Simulation summary

[r2SCAN+U] Co3Al2Si3O12 [Ia-3d]: total magnetic moment per atom = 0.00 μ_B/atom
[r2SCAN meta-GGA] Cu2(CH4N2S)(CN)2 [P21]: total magnetic moment per atom = 0.00 μ_B/atom